First-principles data

When MnCuAu4 (space group C2/m) is calculated with r2SCAN meta-GGA, the Fermi-level density of states g(E_F) in the presence of SOC is 0.35 per eV per atom.
We ran r2SCAN+rVV10 on rhombohedral strontium calcium yttrium telluride (Sr₃CaY₃Te₈) (space group R3̄m, rhombohedral) and found that its Fermi-level density of states g(E_F) in the presence of SOC is 0.23 per eV per atom.
When Tb2Os3Si5 (space group P4/mnc) is calculated with r2SCAN meta-GGA, the Fermi-level density of states g(E_F) in the presence of SOC is 0.29 per eV per atom.
We ran r2SCAN meta-GGA on cubic YHfRu₂ intermetallic (space group Fm3̄m, cubic) and found that its Fermi-level density of states g(E_F) in the presence of SOC is 0.40 per eV per atom and its E_coh (SOC) is 6.13 eV/atom.
When tetragonal gold antimonide (Au₅Sb) (space group P4/mmm, tetragonal) is calculated with r2SCAN meta-GGA, the Fermi-level density of states g(E_F) in the presence of SOC is 0.26 per eV per atom.
When monoclinic Co₃Rh₂Pt₂ intermetallic (space group C2/m, monoclinic) is calculated with r2SCAN meta-GGA, the Fermi-level density of states g(E_F) in the presence of SOC is 0.94 per eV per atom and the E_coh (SOC) is 5.01 eV/atom.
We ran r2SCAN meta-GGA on rhombohedral Yb₂NiOs₃ intermetallic (space group R3̄m, rhombohedral) and found that its Fermi-level density of states g(E_F) in the presence of SOC is 2.11 per eV per atom.
We ran r2SCAN meta-GGA on hexagonal ordered Hf₂Sn₀.₅Si₀.₅C (space group P6̄m2, hexagonal) and found that its Fermi-level density of states g(E_F) in the presence of SOC is 0.29 per eV per atom.
When Au8Ga (space group I4/mmm) is calculated with r2SCAN meta-GGA, the Fermi-level density of states g(E_F) in the presence of SOC is 0.31 per eV per atom.
When orthorhombic barium palladium tin antimonide (BaPdSnSb) (space group Cmcm, orthorhombic) is calculated with r2SCAN+rVV10, the Fermi-level density of states g(E_F) in the presence of SOC is 0.41 per eV per atom.
We ran r2SCAN meta-GGA on Pt3Ag2 (space group P-3m1) and found that its Fermi-level density of states g(E_F) in the presence of SOC is 0.61 per eV per atom.
When tetragonal In₄Sn₅Bi intermetallic (space group P4/mmm, tetragonal) is calculated with r2SCAN meta-GGA, the Fermi-level density of states g(E_F) in the presence of SOC is 0.46 per eV per atom.